Computed values

* GaInN$_{3}$Sc (No. 9): PET-OMat-S (machine-learned potential) heat of formation -0.67 eV per atom
* amorphous Ge26Te74: HSE06 (remark: a learned potential made the glass) calculated gap without tail states 1.289 eV